Computed values

formula, space group, system, functional, result
O₈SeTe₃, "C2, no. 5", at 2 GPa, HSE06, longest distance from Se to its first shell of neighbours 1.676 Å; change in volume -5.478 %
K₂Se₃Sn, "P1̄, no. 2", -, r2SCAN, longest distance from Se to its first shell of neighbours 2.623 Å
AcNaSe₂Sr₂Te₂, "P2/m, no. 10", +2% uniaxial strain along [010], r2SCAN, longest distance from Se to its first shell of neighbours 3.373 Å; mean transverse strain -0.492 %